DFT results

As2Te0.722Se2.278 (C2/m), random alloy
functional: HSE06 hybrid DFT
conduction band edge near k = (0.62, 0, −0.49) relative to the VBM: 0.97 eV
conduction band edge near k = (0.03, 0, 0.31) relative to the VBM: 0.99 eV
conduction band edge near k = (0.26, 0, −0.47) relative to the VBM: 1.00 eV
gap from the valence-band maximum to the conduction-band edge at zone-boundary k = (1, 0, 0): 1.14 eV